First-principles data

wurtzite magnesium telluride by GGA-PBE => unit cell volume 137.7 Å³, number of atoms in the cell 4